Calculated properties

Q: What does r2SCAN+rVV10 with HSE06 band edges give for Zn incorporated on the Ga sublattice (Zn_Ga) in In2GaF5 [C2/c] (growth conditions giving the lowest defect formation energy) (remark: further charges may be stable)?
A: The defect formation energy at the valence band maximum (q = 0) is 0.86 eV and the defect formation energy at the valence band maximum (q = -1) is 1.90 eV.

Q: What does r²SCAN give for the (100) Be3B2C surface [Pnma]?
A: The surface formation energy is 0.97 J/m².

Task: estimate the DFT-LDA result for Sn2STe3 [Cm] (remark: doubtful: it relaxed to a cell whose proportions differ from the given one's by over 8%).
Answer: density of states within about 0.2 eV of the Fermi energy 0.446 states/eV per atom

Task: estimate the HSE06 with spin–orbit coupling result for Ba2ZnZrS5 [Cmc21].
Answer: undoped Seebeck coefficient at 900 K in the density-of-states scattering model -951 uV/K

Task: estimate the r²SCAN result for Y2AuSe [Cmcm].
Answer: hyperbolic bandwidth 0.00 eV and interband ε2 averaged over 800–2500 nm 25

Q: What does r²SCAN give for La3Pt8Ag [R3m]?
A: The formation enthalpy is -1.01 eV per atom.

Q: What does r²SCAN give for Ca4CuHf3O12 [P-1] (remark: the magnetic order is undecided)?
A: The magnetic moment is 0.05 μ_B/atom.

Task: estimate the r²SCAN result for Pd.
Answer: bulk modulus 184 GPa
Measurements on it find a bulk modulus of 195 GPa.

Q: What does r²SCAN give for MgZr5In6 [C2/m]?
A: The elastic modulus c46 is -15.0 GPa.

Q: What does r²SCAN give for Hf3RhPd2Al3 [P-62m]?
A: The real permittivity ε′ at 633 nm is 5.8 and the imaginary permittivity ε″ at 633 nm is 31.

Q: What does r2SCAN+U shifted to the HSE06 gap give for SrMgNiF6 [P-31c]?
A: The long-wavelength index of refraction is 1.43, the electronic part of the relative permittivity (εel) is 2.06, the 589 nm refractive index is 1.44, the long-wavelength Δn is 0.004, the birefringence at 589 nm is 0.004 and the Abbe number (νd) is 93.

Task: estimate the r²SCAN result for SrPd2Al [P63/mmc].
Answer: wavelength of the reflectance dip 440 nm and R at the reflectance dip 38 %